Computed values

BaMnSe<sub>2</sub> (P2<sub>1</sub>/c, No. 14) was studied in r²SCAN+rVV10, where its calculated least direct gap slope with log volume equals 1.47 eV, its log moment slope with log volume equals 0.10 and its hydrostatic bulk modulus equals 35.0 GPa.